DFT-HSE06 predicts that In3F5 [Pm, monoclinic] has a calculated minimum direct band gap of 3.19 eV.